Simulation summary

Crystal; Symmetry; Case; Method; Mean isomer shift δ with respect to CaSnO3 or SnO2 [mm/s]
monoclinic Sc2Ti4Sn3C3; C2/c; 119Sn Mössbauer effect; r2SCAN meta-GGA; 2.11
hexagonal ZrMn6Ga2Sn4; P6/mmm; 119Sn Mössbauer effect; r2SCAN meta-GGA; 1.73
Ca2Rh4GaSn3; P-4m2; 119Sn Mössbauer spectrum; r2SCAN meta-GGA; 1.69
monoclinic Ni4Sn3Sb9; Cm; 119Sn Mössbauer effect; r2SCAN meta-GGA; 2.26
hexagonal BaCaSn6; P-6m2; 119Sn Mössbauer effect; r2SCAN meta-GGA; 2.52
rhombohedral Na2Li5Sn4; R-3m; 119Sn Mössbauer effect; r2SCAN meta-GGA; 2.14
tetragonal Ba2ZnIn3Sn4; P-4m2; 119Sn Mössbauer effect; r2SCAN meta-GGA; 2.20
GdRu4Sn6; I-42m; 119Sn Mössbauer spectrum; r2SCAN meta-GGA; 1.87
orthorhombic Sn3Te2Se; Immm; 119Sn Mössbauer effect; r²SCAN+rVV10; 3.53
orthorhombic Pd5Sn3; Cmmm; 119Sn Mössbauer effect; r2SCAN meta-GGA; 1.64